We ran r²SCAN+U on CoMn3O8 [P63mc] (at 300 K) and found that its cutoff frequency for 50% of the phonon heat transport in 100 nm grains is 124 1/cm and its cutoff frequency for 90% of the phonon heat transport in 100 nm grains is 265 1/cm.
We ran r²SCAN on CuReO3F2 [P21/m] and found that its average volume per atom is 13.0 A^3/atom.
We ran r²SCAN on Ba3Pd2Au4 [C2/m] and found that its resistivity–mean free path product along the worst axis is 55.0 ×10⁻¹⁶ Ω m².
We ran r²SCAN on Ta3InC [Cmcm] and found that its principal EFG component Vzz at the In site is 18.0 ×10²¹ V/m², its EFG asymmetry parameter η at the In site is 0.62, its magnitude of the In quadrupole coupling constant is 336 MHz, its highest NQR transition frequency for In is 54.3 MHz, its principal EFG component Vzz at the C site is 1.47 ×10²¹ V/m² and its EFG asymmetry parameter η at the C site is 0.15.
When orthorhombic Nb₅B₆(010) deposited on cubic strontium selenide (100) is calculated with r²SCAN+rVV10 (remark: this method failed a lab check: work of separation), the ideal work of separation is 1.17 J/m^2.
We ran a learned potential, on a structure that the potential relaxed and DFT didn't on Cu₁₇S₈ [P-1] and found that its volume of the MLFF-optimized structure without DFT optimization is 15.55 A^3/atom, its E_f (MLIP energy and geometry, not DFT-relaxed) is -0.174 eV atom⁻¹ and its energy relative to competing phases from a machine-learning potential, on a geometry optimized with the potential but not with DFT is 59 meV atom⁻¹.
We ran r²SCAN on a dilute Si solute in manganese [P4₁32] (remark: it replaces Mn) and found that its ΔH_sol (elemental solute reference) is -0.75 eV and its volume difference relative to the pure host is -8.9 Å³ per solute atom.
When TiMo₂Ga₂ [P4/mbm] is calculated with r²SCAN, the shortest Ga–Ga distance is 2.43 Å, the dNN(Mo–Ga) is 2.54 Å and the dNN(Ti–Ga) is 2.63 Å.
When a Mg₂Zn₃Al₂(010) slab [C2/m] (10.2 Å film) is calculated with PBEsol+D3(BJ), the near-Fermi-level density of states (DOS, window half-width ≈ 0.2 eV) is 0.438 states/eV per atom.
We ran r²SCAN on Sm3HoO6 [R-3] (remark: 4f levels left out) and found that its formation energy relative to the convex hull is 3 meV atom⁻¹ and its mass density is 7.44 g/cc.
We ran HSE on Co₃CuNi₄ [Cm] (+3% biaxial strain in the (001) plane) (remark: doubtful: the cells may be in different spin or electronic states, so their differences needn't come from the stated change) and found that its near-Fermi-level density of states (DOS, window half-width ≈ 0.2 eV) is 0.239 states/eV per atom, its spin polarization P close to the Fermi level is -11.83 % and its maximum local spin moment is 2.213 μ_B.
When a CaMg₆Zn₂(112) slab [P4/mmm] is calculated with r²SCAN, the r2SCAN energy change on adsorption of N₂ without dissociation is -0.25 eV.
When Ba₂NiPtO₆ [Fm-3m] is calculated with r²SCAN+U, the density of states at the Fermi level is 0.37 per eV per atom.
When cobalt monoboride [Cmcm] (+2.25% shear strain between [010] and [100]) is calculated with r²SCAN (remark: without LO-TO splitting), the top zone-centre optical mode is 711 1/cm.
When RePd8 [I4/mmm] is calculated with GGA-PBEsol, the min. optical phonon freq. at Γ (imag. as negative) is 110.3 1/cm.
We ran r²SCAN on Ba₂MgB₆O₁₂ [R-3] (at 600 K) and found that its κL is 1.6 W m⁻¹ K⁻¹, its lattice contribution to the thermal conductivity with 100 nm grains is 1.4 W m⁻¹ K⁻¹, its thermal diffusivity of the lattice is 0.53 mm²/s and its volumetric specific heat at constant volume is 2.95 MJ/(m³ K).